Simulation summary

scheelite-type rubidium periodate (at 300 K) was studied in r²SCAN, where its cubic-to-harmonic force ratio in percent at classical thermal displacements equals 18, its percent of heat-carrying phonon scattering due to four-phonon processes equals 17 and its coherence contribution to lattice thermal conductivity in percent equals 22.
Fr2SrV4O12 [P4/mmm] (at 300 K) was studied in r2SCAN+U, where its cubic-to-harmonic force ratio in percent at classical thermal displacements equals 15.
layered double perovskite La2CuSnO6 (at 300 K) was studied in r²SCAN, where its cubic-to-harmonic force ratio in percent at classical thermal displacements equals 17, its percent of heat-carrying phonon scattering due to four-phonon processes equals 5 and its coherence contribution to lattice thermal conductivity in percent equals 21.
Within r²SCAN, holmium oxysulfide [P-3m1] (at 300 K) is found to have a cubic-to-harmonic force ratio in percent at classical thermal displacements of 14, a percent of heat-carrying phonon scattering due to four-phonon processes of 4 and a coherence contribution to lattice thermal conductivity in percent of 1.
chromium antimony trisulfide [Pnma] (at 600 K) was studied in r2SCAN+rVV10, where its cubic-to-harmonic force ratio in percent at classical thermal displacements equals 24, its percent of heat-carrying phonon scattering due to four-phonon processes equals 16 and its coherence contribution to lattice thermal conductivity in percent equals 13.
Within r2SCAN+rVV10, BaCaMgSbP [Cmc21] (at 300 K) is found to have a cubic-to-harmonic force ratio in percent at classical thermal displacements of 18, a percent of heat-carrying phonon scattering due to four-phonon processes of 4 and a coherence contribution to lattice thermal conductivity in percent of 4.
MnGa2O4 [Fd-3m] (at 300 K) was studied in r2SCAN+U, where its cubic-to-harmonic force ratio in percent at classical thermal displacements equals 15, its percent of heat-carrying phonon scattering due to four-phonon processes equals 4 and its coherence contribution to lattice thermal conductivity in percent equals 4.
sternbergite (AgFe2S3) (at 300 K) was studied in r²SCAN, where its cubic-to-harmonic force ratio in percent at classical thermal displacements equals 23, its percent of heat-carrying phonon scattering due to four-phonon processes equals 22 and its coherence contribution to lattice thermal conductivity in percent equals 12.
CdSnSb2 [I-42d] (at 600 K) was studied in r2SCAN+rVV10, where its cubic-to-harmonic force ratio in percent at classical thermal displacements equals 28, its percent of heat-carrying phonon scattering due to four-phonon processes equals 35 and its coherence contribution to lattice thermal conductivity in percent equals 5.
Within r²SCAN, 4H-aluminum nitride (at 600 K) is found to have a cubic-to-harmonic force ratio in percent at classical thermal displacements of 17, a percent of heat-carrying phonon scattering due to four-phonon processes of 5 and a coherence contribution to lattice thermal conductivity in percent of 1.
gallium niobate [P2/c] (at 300 K) was studied in r²SCAN, where its cubic-to-harmonic force ratio in percent at classical thermal displacements equals 13, its percent of heat-carrying phonon scattering due to four-phonon processes equals 4 and its coherence contribution to lattice thermal conductivity in percent equals 8.
Within r2SCAN+rVV10, VBSe3 [R-3] (at 300 K) is found to have a cubic-to-harmonic force ratio in percent at classical thermal displacements of 19, a percent of heat-carrying phonon scattering due to four-phonon processes of 4 and a coherence contribution to lattice thermal conductivity in percent of 2.
Within r²SCAN, V8N [P42/mnm] (at 300 K) is found to have a cubic-to-harmonic force ratio in percent at classical thermal displacements of 12, a percent of heat-carrying phonon scattering due to four-phonon processes of 7 and a coherence contribution to lattice thermal conductivity in percent of 1.
YCu3(OH)6Cl3 [P-3m1] (at 300 K) was studied in r²SCAN, where its cubic-to-harmonic force ratio in percent at classical thermal displacements equals 18 and its percent of heat-carrying phonon scattering due to four-phonon processes equals 19.
NiInCr4S8 [F-43m] (at 600 K) was studied in r²SCAN, where its cubic-to-harmonic force ratio in percent at classical thermal displacements equals 24, its percent of heat-carrying phonon scattering due to four-phonon processes equals 13 and its coherence contribution to lattice thermal conductivity in percent equals 5.
Within r²SCAN, Cu2CdGeSe3S [Cm] (at 300 K) is found to have a cubic-to-harmonic force ratio in percent at classical thermal displacements of 22, a percent of heat-carrying phonon scattering due to four-phonon processes of 14 and a coherence contribution to lattice thermal conductivity in percent of 3.
ScCr2VO6 [R3] (at 300 K) was studied in r2SCAN+U, where its cubic-to-harmonic force ratio in percent at classical thermal displacements equals 14, its percent of heat-carrying phonon scattering due to four-phonon processes equals 2 and its coherence contribution to lattice thermal conductivity in percent equals 2.
Sr2Fe2OS2F2 [I4/mmm] (at 300 K) was studied in r²SCAN, where its cubic-to-harmonic force ratio in percent at classical thermal displacements equals 20, its percent of heat-carrying phonon scattering due to four-phonon processes equals 18 and its coherence contribution to lattice thermal conductivity in percent equals 10.
LaMnSbO6 [P312] (at 300 K) was studied in r2SCAN+U, where its cubic-to-harmonic force ratio in percent at classical thermal displacements equals 14, its percent of heat-carrying phonon scattering due to four-phonon processes equals 5 and its coherence contribution to lattice thermal conductivity in percent equals 2.
Within r2SCAN+rVV10, RbHoS2 [R-3m] (at 600 K) is found to have a cubic-to-harmonic force ratio in percent at classical thermal displacements of 28, a percent of heat-carrying phonon scattering due to four-phonon processes of 18 and a coherence contribution to lattice thermal conductivity in percent of 5.
Within r²SCAN, Ca2TeO5 [C2/c] (at 600 K) is found to have a cubic-to-harmonic force ratio in percent at classical thermal displacements of 19, a percent of heat-carrying phonon scattering due to four-phonon processes of 12 and a coherence contribution to lattice thermal conductivity in percent of 25.
TlTbTe2 [R-3m] (at 300 K) was studied in r2SCAN+rVV10, where its cubic-to-harmonic force ratio in percent at classical thermal displacements equals 22, its percent of heat-carrying phonon scattering due to four-phonon processes equals 17 and its coherence contribution to lattice thermal conductivity in percent equals 6.
beta-Cu2V2O7 [C2/c] (at 300 K) was studied in r²SCAN, where its cubic-to-harmonic force ratio in percent at classical thermal displacements equals 16.
magnesium tantalate [Pbcn] (at 600 K) was studied in r²SCAN, where its cubic-to-harmonic force ratio in percent at classical thermal displacements equals 20, its percent of heat-carrying phonon scattering due to four-phonon processes equals 6 and its coherence contribution to lattice thermal conductivity in percent equals 20.